DFT results

tetragonal La2SnSe in #141 by r²SCAN+rVV10 => unit cell volume 510.7 Å³, number of atoms in the cell 16, volume per atom 31.92 Å³
hexagonal KV3Si2O9 in #194 by r²SCAN+U => cell volume V (30 atoms) 380.1 Å³
SrPb2SiCl2 in C2/m by LDA => cell volume V (Z = 2) 347.7 Å³, volume per atom 28.97 Å³
Ba3Bi5 in Fdd2 by r²SCAN+rVV10 => unit cell volume 2476 Å³, number of atoms in the cell 64, volume per atom 38.68 Å³